Simulation summary

Compound, Space group, Method, Remark, Total spin moment [μB per formula unit]
Co1 Ru1 Sc1, Imma, r2SCAN meta-GGA, -, 0.00
Co1 Cr1 Ge1, P63/mmc, HISS, doubtful: it relaxed to a cell whose proportions differ from the given one's by over 8%; other calculations of this phase find no net moment, 4.87
Cr1 V5, Cmmm, r²SCAN+rVV10, -, 1.10
DyYbHf, P312, r2SCAN meta-GGA, 4f moments left out; the magnetic order is undecided, 0.4
C1 Cr1 N1 Zr1, P4/mmm, LAK, another spin order may be lower, 2.51
Cu10 Pd5 Sn3, I4mm, r2SCAN meta-GGA, -, 0.00
MnCoAl, P4mm, r2SCAN meta-GGA, the magnetic order is undecided, 0.00
Eu1 Ni1 Si2, Cmcm, r2SCAN meta-GGA, -, 0.00
La9Ni5O19, Pmma, r2SCAN meta-GGA, -, 0.00
Al1 Ir1 Mn2, F-43m, SCAN+rVV10, other calculations of this phase find no net moment, 8.00
perovskite potassium magnesium hydride, -, r²SCAN+rVV10, -, 0.00
Se4 Ti3, C2/m, r2SCAN meta-GGA, the magnetic order is undecided, 0.00
Ag2 Be1 Ge1 Se4, I-4, r²SCAN+rVV10, -, 0.00
Fe2 O6 Sr1 Zr1, R32, GGA-PBEsol, another spin order may be lower, 5.99
P4 Pd1 S5, P21/m, r²SCAN+rVV10, -, 0.00
Ga2 Mn1 Ru3, P2/m, AM05, another spin order may be lower, 2.49
Co1 Ni2 Ru1, P-6m2, DFT-LDA, another spin order may be lower, 2.62
I3 La4 Ni1, P-6m2, r2SCAN meta-GGA, -, 0.00
LaLuO3, Pnma, HSE06 hybrid DFT, -, 0.00
Ca2GaTaO6, P21/c, HSE06 hybrid DFT, -, 0.00
As20 Mg1 Si16, C2/m, r²SCAN+rVV10, -, 0.00
lithium metatitanate, Cmc21, r2SCAN meta-GGA, -, 0.00
Ba1 Ca2 Sn2 Sr1, Pmn21, GGA-PBE, -, 0.00
Cd1 Ir2 Mg1 O12 Sr6, R32, DFT-LDA, another spin order may be lower, 1.66